Task: estimate the GGA-PBEsol result for O2Sc5 in No. 12.
Answer: bulk modulus 95 GPa

Task: estimate the GGA-PBEsol result for the Ag8Y3 (100) surface in No. 12 (9.1 Å film).
Answer: work function 3.77 eV

Q: What does r2SCAN+rVV10 with HSE06 band edges give for BeS(110) with a BAs(110) overlayer?
A: The valence offset (film less substrate) is 2.56 eV and the conduction offset (film less substrate) is 0.239 eV.

Q: What does r2SCAN+U give for BaCoO8S2 in No. 2?
A: The energy of formation is -2.03 eV per atom.

Q: What does HSE give for MnSnF4 in I41md?
A: The calculated band gap is 4.61 eV.

Q: What does r²SCAN give for the CaGa2Pt3 (0001) surface in No. 191 (outermost layer CaGa2, subsurface 3 Pt)?
A: The work function is 4.24 eV.

Task: estimate the a learned potential, on a structure that the potential relaxed and DFT didn't result for P2RuZr in No. 60.
Answer: volume by a learned potential, on a structure that it relaxed and DFT didn't 15.81 Å³ per atom, formation energy by a learned potential, on a structure that it relaxed and DFT didn't -0.961 eV per atom and energy above rivals by a learned potential, on a structure that it relaxed and DFT didn't 131 meV per atom

Q: What does r2SCAN with HSE06 band edges give for C on N's site in GaAl3N4 in Pm (site 1a at 0.39 0 1.0, in the growth that favours it most)?
A: The formation energy with Fermi level in mid gap is 2.68 eV.

Q: What does r2SCAN+rVV10 give for Ba2Ge2Se5 in No. 62 (at 300 K)?
A: The median free path (heat carriers) is 23 nm, the median speed (heat carriers) is 1.6 km/s and the median lifetime (heat carriers) is 12 ps.

Q: What does r2SCAN+rVV10 shifted to the HSE06 gap give for HoK3Pr2Te6 in No. 12 (remark: 4f levels left out)?
A: The calculated onset above band gap is 0.80 eV, the onset of direct absorption at 10 per μm is 2.80 eV, the direct absorption at 589 nm is 0.00 per μm and the efficiency of an ideal solar cell 0.5 μm thick by direct absorption is 6.1 %.

Task: estimate the r²SCAN result for IrSi2V2 in No. 127.
Answer: field gradient Vzz (V) -1.85 ×10²¹ V/m², field gradient's asymmetry (V) 0.46, quadrupole coupling size (V) 2.32 MHz, highest NQR line (V) 0.487 MHz and field gradient's asymmetry (Si) 0.97

Task: estimate the r²SCAN result for Ag4GeZn8 in No. 25.
Answer: mean Bader charge (Ag) -0.25 e, mean Bader charge (Zn) 0.16 e and mean Bader charge (Ge) -0.27 e